When a 2D form of zinc telluride (ZnTe) (R-3m) (3-layer stack) is calculated with DFT (LDA), the cleavage energy is 0.26 J/m².

When a 2D form of NaTaOCl4 (C2/m) (thickness 1 layer) is calculated with optB88-vdW, the cleavage energy is 0.35 J/m².

When a 2D form of Li2TeI6 (R-3) (thickness 1 layer) is calculated with r²SCAN+rVV10+SOC, the cleavage energy is 0.21 J/m².

We ran rVV10 on a 2D form of TiMo4S8Se2 (Cm) (thickness 1 layer) and found that its cleavage energy is 0.48 J/m².

We ran DFT (LDA) on a 2D form of platinum ditelluride (PtTe2) (C2/m) (thickness 1 layer) and found that its cleavage energy is 0.42 J/m².

When a sheet of H3OBr (R3m) (2 layers) is calculated with r²SCAN+D3(BJ), the cleavage energy is 0.22 J/m².

We ran r²SCAN+D3(BJ) on a 2D form of HfZrTiTe6 (Cm) (2-layer stack) and found that its cleavage energy is 0.39 J/m².

We ran HSE06+D3 on a 2D form of magnesium molybdate (MgMoO4) (C2/c) (2-layer stack) and found that its cleavage energy is 0.32 J/m².

When a sheet of SnO2 (P-3m1) (2 layers) is calculated with optB88-vdW, the cleavage energy is 0.48 J/m².

We ran rVV10 on a sheet of NbS2Br2 (C2/m) (3 layers) and found that its cleavage energy is 0.31 J/m².

When a sheet of ZrSe2 (R-3m) (1 layer) is calculated with r²SCAN+D3(BJ), the cleavage energy is 0.32 J/m².

When a 2D form of InAlS3 (C2/m) (2-layer stack) is calculated with rVV10, the cleavage energy is 0.34 J/m².

When a 2D form of HfZrS3Te (Pm) (2-layer stack) is calculated with r²SCAN+D3(BJ), the cleavage energy is 0.31 J/m².

When a 2D form of ordered Zr0.5Ti0.5I2 (Cm) (3-layer stack) is calculated with r²SCAN+D3(BJ), the cleavage energy is 0.29 J/m².

We ran rVV10 on a 2D form of NaAlP2Se6 (C2) (3-layer stack) and found that its cleavage energy is 0.32 J/m².

We ran HSE06+D3 on a sheet of Ca2PbI6 (P-31m) (1 layer) and found that its cleavage energy is 0.11 J/m².

We ran r²SCAN+D3(BJ) on a sheet of GaSe2 (P-1) (2 layers) and found that its cleavage energy is 0.31 J/m².

When a 2D form of LaH2I (R-3m) (thickness 1 layer) is calculated with r²SCAN+rVV10, the cleavage energy is 0.22 J/m².

We ran rVV10 on a 2D form of ordered ReS0.5Se1.5 (P-1) (thickness 1 layer) and found that its cleavage energy is 0.43 J/m².

When a sheet of Si2Te2I (P-1) (1 layer) is calculated with rVV10, the cleavage energy is 0.26 J/m².

When a 2D form of TiHfTaSe6 (Cm) (2-layer stack) is calculated with r²SCAN+D3(BJ), the cleavage energy is 0.43 J/m².

We ran PET-OMAD-S+D3(BJ) (machine-learned potential) on a sheet of BiSb3SeTe5 (Cm) (1 layer) and found that its cleavage energy is 0.76 J/m².

When a 2D form of zirconium disulfide (ZrS2) (R-3m) (4-layer stack) is calculated with HSE06+D3, the cleavage energy is 0.24 J/m².

When a 2D form of 14H-lead iodide (P3m1) (3-layer stack) is calculated with r²SCAN+rVV10, the cleavage energy is 0.19 J/m².

When a 2D form of ordered GaSe0.75S0.25 (Pmc21) (2-layer stack) is calculated with r²SCAN+D4, the cleavage energy is 0.24 J/m².

When a 2D form of BaBi2F12 (P-1) (thickness 1 layer) is calculated with r²SCAN+D3(BJ), the cleavage energy is 0.28 J/m².

When a 2D form of ordered Zr0.75Ti0.25S2 (R-3m) (thickness 1 layer) is calculated with r²SCAN+rVV10, the cleavage energy is 0.26 J/m².